SiS2 [I4_122, No. 98], temperature: 300 by Boltzmann equation in r2SCAN -> mean lattice thermal conductivity at 300 K by the Boltzmann equation in r2SCAN 2.99 W/(m K), lattice thermal conductivity in r2SCAN at 300 K in the worst direction 1.52 W/(m K), ratio of the lattice thermal conductivity in r2SCAN at 300 K in the best direction to that in the worst 3.9, mean width of the phonons, as a share of their frequency, in r2SCAN at 300 K 1.4 %, share of the lattice thermal conductivity that is tunnelling between modes at 300 K by the Boltzmann equation in r2SCAN 14.11 %
KV3Te3 [P-1, No. 2], (01-1) surface by r2SCAN+rVV10 -> surface energy 0.32 J/m²
InHf3N5 [P2_1/m, No. 11] by DFT-r2SCAN -> density 10.19 g/cm³, energy above competing phases 54 meV/atom, cohesive energy 6.47 eV/atom
Sr2AuIn2 [C2/m, No. 12] by DFT-r2SCAN -> elastic constant (C44) 23.4 GPa, elastic constant (C55) 15.3 GPa, elastic constant (C66) 14.5 GPa, elastic constant (C15) -1.7 GPa, elastic constant (C25) 7.2 GPa, elastic constant (C35) -3.6 GPa
wurtz-stannite AgCd2GaS4, missing S atom, Wyckoff site 4b, x = 0.23, y = 0.67, z = 0.61 by DFT-HSE06 (remark: further charges may be stable) -> transition level above valence band (+2/0) 1.19 eV, transition level below conduction band (+2/0) 1.03 eV
Nb2Pt [I4/mcm, No. 140] by HSE12 -> lowest optical phonon at the zone centre (negative if imaginary) 103.1 cm⁻¹
CrAsSe [Pca2_1, No. 29] by DFT-HSE06 -> calculated least direct gap 1.91 eV
Pb2CdSeTe2 [C2/m, No. 12] by WC -> calculated smallest direct gap 0.723 eV